Computed values

HoCrO3 (space group Pnma)
functional: Boltzmann equation in r2SCAN
remark: without scattering by spins
ratio of the best direction's lattice thermal conductivity to the worst's at 300 K by the Boltzmann equation in r2SCAN: 1.12
lattice thermal conductivity in its worst direction at 300 K by the Boltzmann equation in r2SCAN: 8.65 W/(m K)
mean lattice thermal conductivity at 300 K by the Boltzmann equation in r2SCAN: 9.16 W/(m K)
mean lattice thermal conductivity in r2SCAN at 300 K in grains of 20 nm: 3.07 W/(m K)

AgCu2SbS4 (space group I-42m)
functional: Boltzmann equation in r2SCAN
remark: without scattering by electrons
ratio of the best direction's lattice thermal conductivity to the worst's at 300 K by the Boltzmann equation in r2SCAN: 1.30
lattice thermal conductivity in its worst direction at 300 K by the Boltzmann equation in r2SCAN: 1.27 W/(m K)
mean lattice thermal conductivity in r2SCAN at 300 K: 1.52 W/(m K)

LaBiSe (space group P4/nmm)
functional: Boltzmann equation in r2SCAN
remark: without scattering by electrons; metallic, and in good metals electrons carry most of the heat; the lattice part leaves out scattering by electrons, so may be too high
ratio of the best direction's lattice thermal conductivity to the worst's at 300 K by the Boltzmann equation in r2SCAN: 3.56
lattice thermal conductivity in its worst direction at 300 K by the Boltzmann equation in r2SCAN: 1.73 W/(m K)
mean lattice thermal conductivity at 300 K by the Boltzmann equation in r2SCAN: 4.67 W/(m K)
mean lattice thermal conductivity in r2SCAN at 300 K in grains of 20 nm: 2.42 W/(m K)

Cu2InGaSe4 (space group I-42m)
functional: Boltzmann equation in r2SCAN
ratio of the best direction's lattice thermal conductivity to the worst's at 300 K by the Boltzmann equation in r2SCAN: 1.13
lattice thermal conductivity in its worst direction at 300 K by the Boltzmann equation in r2SCAN: 6.33 W/(m K)
mean width of the phonons, as a share of their frequency, in r2SCAN at 300 K: 2.8 %
mean lattice thermal conductivity at 300 K by the Boltzmann equation in r2SCAN: 6.88 W/(m K)

BaNb4O5F (space group P4/mmm)
functional: Boltzmann equation in r2SCAN
remark: without scattering by electrons; metallic, and in good metals electrons carry most of the heat; the lattice part leaves out scattering by electrons, so may be too high
ratio of the best direction's lattice thermal conductivity to the worst's at 300 K by the Boltzmann equation in r2SCAN: 2.17
lattice thermal conductivity in its worst direction at 300 K by the Boltzmann equation in r2SCAN: 5.12 W/(m K)
mean lattice thermal conductivity in r2SCAN at 300 K: 9.12 W/(m K)

Mg3IrO6 (space group R-3)
functional: Boltzmann equation in r2SCAN
remark: without scattering by spins
ratio of the best direction's lattice thermal conductivity to the worst's at 300 K by the Boltzmann equation in r2SCAN: 1.09
lattice thermal conductivity in its worst direction at 300 K by the Boltzmann equation in r2SCAN: 5.12 W/(m K)
mean lattice thermal conductivity in r2SCAN at 300 K: 5.43 W/(m K)

Sc3AuN (space group Imma)
functional: Boltzmann equation in r2SCAN
remark: without scattering by electrons; metallic, and in good metals electrons carry most of the heat; the lattice part leaves out scattering by electrons, so may be too high
ratio of the best direction's lattice thermal conductivity to the worst's at 300 K by the Boltzmann equation in r2SCAN: 1.10
lattice thermal conductivity in its worst direction at 300 K by the Boltzmann equation in r2SCAN: 4.78 W/(m K)
mean lattice thermal conductivity at 300 K by the Boltzmann equation in r2SCAN: 5.08 W/(m K)
mean lattice thermal conductivity in r2SCAN at 300 K in grains of 20 nm: 2.81 W/(m K)

Li2ScMgSnSb (space group P3m1)
functional: Boltzmann equation in r2SCAN
remark: without scattering by electrons; metallic, and in good metals electrons carry most of the heat; the lattice part leaves out scattering by electrons, so may be too high
ratio of the best direction's lattice thermal conductivity to the worst's at 300 K by the Boltzmann equation in r2SCAN: 1.03
lattice thermal conductivity in its worst direction at 300 K by the Boltzmann equation in r2SCAN: 2.05 W/(m K)
mean lattice thermal conductivity at 300 K by the Boltzmann equation in r2SCAN: 2.10 W/(m K)
mean lattice thermal conductivity in r2SCAN at 300 K in grains of 50 nm: 1.4 W/(m K)